{"formula": "cubic perovskite-structured KMgF3(110) with a Rh(001) overlayer", "xc": "r2SCAN+rVV10", "remark": "this method failed a lab check: a work of adhesion's change between two substrates", "interface separation energy [J m⁻²]": 0.71, "adhesion work (no more than twice the surface energy of the metal) [J m⁻²]": 0.71, "θc [°]": 140}
{"formula": "La2Ni2O5", "sg": "P42/m", "case": "(101) surface, 8.3 Å film", "xc": "r2SCAN+rVV10", "conduction band minimum below the vacuum level [eV]": 3.55}
{"formula": "Ni2Sc2O7", "sg": "Fd-3m, No. 227", "case": "nitrogen-for-oxygen substitution, 48f (0.34, 0.12, 0.12)", "xc": "r2SCAN with HSE06 band edges", "N_unpaired (q = +3)": 0.00, "N_unpaired (q = +2)": 1, "N_unpaired (q = 0)": 1}
{"formula": "InBi", "sg": "P4/nmm, No. 129", "xc": "r2SCAN+rVV10", "pressure shift rate of the highest-frequency vibrational mode [cm-1/GPa]": 1.0, "Grüneisen parameter γi of the highest-wavenumber mode": 0.30, "minimum of −∂ln ωi/∂ln V over modes with ωi ≥ 50 cm-1": 0.3, "B0 [GPa]": 34}
{"formula": "YScN2", "sg": "R-3m, No. 166", "case": "p-type transport", "xc": "HSE06 with spin–orbit coupling", "S at carrier concentration 1e+18 cm⁻³ and T = 300 K [uV/K]": 466, "S at carrier concentration 1e+19 cm⁻³ and T = 300 K [uV/K]": 279, "S at carrier concentration 1e+20 cm⁻³ and T = 300 K [uV/K]": 132, "S at carrier concentration 1e+21 cm⁻³ and T = 300 K [uV/K]": 36}
{"formula": "Ti3VS4", "sg": "P2/m, No. 10", "xc": "DFT (r2SCAN)", "magnetic moment per atom [Bohr magnetons per atom]": 0.11}
{"formula": "K2Li2NpTe4", "sg": "C2/m, No. 12", "xc": "r2SCAN+rVV10", "electron density-of-states effective mass [m_0]": 10, "effective density of states in the conduction band at 300 K [per cm³]": 8.3e+20, "E(next same-spin CB) − E(lowest CB) [eV]": 0.00, "hole effective mass [m_0]": 1.2, "valence-band density-of-states effective mass [m_0]": 1.7, "hole effective density of states (Nv) at 300 K [per cm³]": 5.6e+19}
{"formula": "Cu2CdSiTe2S2", "sg": "C2, No. 5", "xc": "DFT (r2SCAN)", "remark": "signs depend on the cell's orientation", "piezoelectric coefficient d34 [pC/N]": -2.4, "piezoelectric coefficient d36 [pC/N]": -2.7}